crystal  space group  case  theory  result
lithium aluminate  Fmm2, No. 42  -  DFT-r2SCAN  low-frequency dielectric constant 5
KGeSb  P6$_{3}$mc, No. 186  -  r2SCAN+rVV10  ρ 4.10 g cm⁻³; E$_{hull}$ (compound itself excluded from the hull) 46 meV/atom; cohesive energy (E$_{coh}$) 2.92 eV atom⁻¹
Pd2Sn  Pnma  no spin  DFT-r2SCAN  formation energy -0.5 eV atom⁻¹
Na$_{3}$AsO$_{2}$S$_{2}$  Cm, No. 8  gap: G0W0  the Bethe-Salpeter equation (on r2SCAN's bands)  BSE-calculated electron–hole binding energy of the lowest-lying spin-singlet exciton 1.670 eV; first bright exciton energy above S$_{1}$ 652 meV; total oscillator strength density of the lowest-lying bright exciton 0.22 per nm³; oscillator strength of the first bright exciton along its strongest polarization direction 0.7 per nm³; ΔE$_{ST}$ 506.1 meV